DFT results

With r2SCAN meta-GGA, we obtain for C2HfZr (P4/mmm) a unit cell volume of 51.12 Å³ and a number of formula units Z of 1. Calculations on Ag3Hf3HgMg2Ti3 (Cmm2) with GGA-PBEsol yield a unit cell volume (24 atoms) of 447.9 Å³. With vdW-DF-cx, we obtain for CuI (Pmm2) a unit-cell volume (8 atoms) of 208.3 Å³. With SevenNet-l3i5 (machine-learned potential), we obtain for In3PSb2 (Pmm2) a conventional cell volume of 395.7 Å³ and a number of formula units Z of 2. Calculations on AsGeRu2Y (I4mm) with r2SCAN meta-GGA yield a unit cell volume of 175.0 Å³ and a number of formula units Z of 2. With r2SCAN meta-GGA, we obtain for BCuPbS3 (C2/m) a unit cell volume of 538.3 Å³ and a number of formula units Z of 4. With r2SCAN meta-GGA, we obtain for LuO4Pa (P4/mmm) a unit-cell volume of 75.18 Å³ and a number of atoms in the cell of 6. With BEEF-vdW, we obtain for Ga4MnNi5 (P4/mmm) a cell volume V of 125.7 Å³ and a number of atoms in the cell of 10. Calculations on Sr2IrAuC (P4/mmm) with r2SCAN+SOC yield a cell volume V (Z = 1) of 115.3 Å³. Calculations on SrCaSb4 (P-1) with PET-OMat-S (machine-learned potential) yield a unit cell volume (12 atoms) of 371.4 Å³ and a volume per atom of 30.95 Å³. Calculations on NbRu2Ta3W2 (Pmm2) with GGA-PBEsol yield a unit cell volume of 128.1 Å³ and a number of atoms in the cell of 8. Calculations on W5Al3 (P4/mmm) with r2SCAN meta-GGA yield a cell volume of 123.2 Å³ and a number of atoms in the cell of 8. With SevenNet-l3i5 (machine-learned potential), we obtain for Cu6AuSn (P-6m2) a volume of the conventional unit cell (Z = 1) of 111.4 Å³. Calculations on AgCd2GaSe4 (I-42m) with GGA-PBEsol yield a unit cell volume of 418.8 Å³, a number of formula units Z of 2 and a volume per atom of 26.17 Å³. Calculations on MnZnZr2 (P4/mmm) with GGA-PBEsol yield a unit cell volume (4 atoms) of 66.94 Å³. With r2SCAN meta-GGA, we obtain for CsF6InZn (Imma) a volume of the unit cell of 621.0 Å³ and a number of atoms in the cell of 36.